Calculated properties

AgCuF$_{3}$ in P4/mbm, tetragonal
functional: r²SCAN
ΔE$_{f}$: -1.55 eV atom⁻¹

MgMnPt$_{6}$ in P4/mmm, tetragonal
functional: r²SCAN
K$_{0}$: 216 GPa

Li$_{2}$GeSe$_{3}$ in Imm2, orthorhombic, biaxial ε$_{∥}$ = +1%, (001) plane
functional: HSE06
remark: without LO-TO splitting
highest phonon wavenumber at q = 0 (without LO–TO splitting): 354 cm⁻¹

Cd$_{2}$HgSeTe$_{2}$ in P1, triclinic
functional: LDA
calculated band gap E$_{g}$: 0.00 eV